Simulation summary

According to r2SCAN meta-GGA, LaNi$_{4}$Au in No. 216 has an interband contribution to ε$_{2}$ at 3 eV of 8.4 and an interband contribution to ε$_{2}$ at 5 eV of 10. According to MACE-MPA-0 (machine-learned potential), Cs2MgC2O6 in R-3m has a polycrystalline shear modulus in the Voigt-Reuss-Hill approximation of 14.47 GPa, a Hill Young's modulus E$_{H}$ of 35.48 GPa, an elastic stiffness c11 of 99.50 GPa, an elastic stiffness c12 of 40.65 GPa, an elastic stiffness c13 of 12.14 GPa and an elastic stiffness c33 of 6.57 GPa. According to r2SCAN meta-GGA, Gd2W2O9 in Cmcm has a shortest W–O bond length of 1.78 Å and a shortest Gd–O bond length of 2.09 Å. According to r2SCAN meta-GGA, AlF$_{3}$ (aluminum trifluoride) in No. 12 has a net spin moment of 0.00 μB/atom. According to r²SCAN+U+rVV10, CsNaFe$_{2}$Br$_{8}$ in No. 2 has a V/N of 35.1 Å³ per atom. According to HSE06 + SOC, KAgSe in No. 129 has an intrinsic carrier conc. (T = 900 K) of 1.1e+16 cm⁻³. At the r2SCAN meta-GGA level, LaRhIrSi2 in I-4m2 (remark: metallic, and in good metals electrons carry most of the heat) shows a B/G of 1.48, a P-wave velocity V$_{P}$ of 5.42 km/s, a transverse elastic wave velocity v$_{t}$ of 3.23 km/s, an average elastic wave velocity v$_{m}$ of 3.58 km/s, a Debye temperature of 409 K and an amorphous limit of the lattice thermal conductivity of 0.98 W/mK. According to r2SCAN meta-GGA, Cs$_{2}$KPa$_{2}$O$_{7}$ in No. 139 has a maximum ρλ over the transport axes of 190 ×10⁻¹⁶ Ω m² and a spin polarization P of the electric current of -48 %. At the r2SCAN meta-GGA level, Ho3Tl4 in R-3 shows a G of 18 GPa and a Young's modulus (Y) of 49 GPa. At the r2SCAN meta-GGA level, LaIr2B2C in I4/mmm shows an axial strain ε$_{a}$ (%) at a volume strain of 1% of 0.33 and a percent change in lattice parameter c per 1% change in volume of 0.35. At the r2SCAN meta-GGA level, ZnBeS$_{2}$ in No. 33 shows a bulk modulus of 87 GPa. At the r²SCAN with HSE06 band edges level, sulfur on the nitrogen site in Al$_{11}$O$_{15}$N in No. 1 (in the growth environment that most promotes this defect) (remark: further charges may be stable) shows a formation energy at the VBM for charge state -1 of 9.89 eV. At the DFT-LDA level, Sc$_{4}$AsSe$_{4}$ in No. 12 shows a calculated band-gap energy of 0.00 eV. According to DFT (PBEsol), gallium on the boron site (7-fold site) in FeB$_{4}$ (iron tetraboride) in No. 194 (on 1 of 32 sublattice sites) has an energy of substitution of 2.94 eV. At the r2SCAN meta-GGA level, LuCo$_{3}$ in No. 166 shows an energy of cohesion of 4.79 eV per atom and a density of 10.42 g/cm^3. At the r2SCAN meta-GGA level, KCuPaS4 in P21/m shows a V$_{zz}$(K) of 1.10 ×10²¹ V/m², an asymmetry parameter of the electric field gradient at K of 0.56, a magnitude of the K quadrupole coupling constant of 1.60 MHz, a maximum potassium nuclear quadrupole resonance (NQR) frequency of 0.842 MHz, a V$_{zz}$(Cu) of -4.50 ×10²¹ V/m² and an asymmetry parameter of the electric field gradient at Cu of 0.87. At the r²SCAN+rVV10 level, MgPuI$_{6}$ in No. 162 shows an electron density-of-states effective mass of 16 m_e, a CB effective density of states at 300 K of 1.6e+21 cm⁻³, a spacing of the two lowest conduction bands in the spin channel of the CBM of 0.22 eV, a hole eff. mass of 1.4 m_e, a hole DOS effective mass of 2.2 m_e and a valence-band effective DOS at 300 K of 8.2e+19 cm⁻³. At the HSE06 hybrid DFT level, the (10$\bar{1}$1) face of Ba$_{3}$(BO$_{3}$)$_{2}$ (barium orthoborate) in No. 167 (terminated by O over BaBO, from the bulk band edges) shows a surface EA of -1.19 eV. According to BLYP, CrMo2Co6Zn3 in Cmmm has a DOS within ~0.4 eV of E$_{F}$ of 0.916 states/eV per atom. At the r²SCAN + SOC level, Cs2HfO3 in Cmcm shows a r2SCAN-calculated gap including spin-orbit effects of 4.53 eV. According to r2SCAN meta-GGA, CsEuF3 in Pm-3m has an average volume of cesium atoms by Bader partitioning of 37.2 Å3, an average volume of europium atoms by Bader partitioning of 18.4 Å3 and an average volume of fluorine atoms by Bader partitioning of 17.8 Å3. At the r²SCAN+rVV10 with HSE06 band edges level, the orthorhombic Ni$_{3}$B(010)/rhombohedral CuAlO$_{2}$(01$\bar{1}$2) interface (remark: this method failed a lab check: a barrier's change between two metals on one substrate) shows a barrier height Φ$_{Bn}$ of 1.67 eV and a barrier height Φ$_{Bp}$ of 1.83 eV. At the r²SCAN+rVV10 shifted to the HSE06 gap level, C$_{16}$H$_{20}$MnN$_{8}$O$_{6}$ in No. 2 shows a refractive index in the long-wavelength limit of 1.82, a high-frequency dielectric constant of 3.31, a refractive index n (λ = 589 nm) of 1.61, a zero-frequency electronic birefringence Δn(0) of 0.494, a birefringence at 589 nm of 0.369 and a threshold energy for direct absorption of 1 per micrometer of 1.89 eV. At the r2SCAN meta-GGA level, MgTa$_{2}$N$_{4}$(100) in No. 63 (terminated by 0.5 N (out of MgTa$_{2}$N$_{4}$) over MgTa$_{2}$N$_{3.5}$ (out of MgTa$_{2}$N$_{4}$) and MgTa$_{2}$N$_{4}$) shows a filled surface-state level above E$_{v}$ of 0.12 eV and a mean of the two principal surface stresses (tension positive) of -0.2 N/m.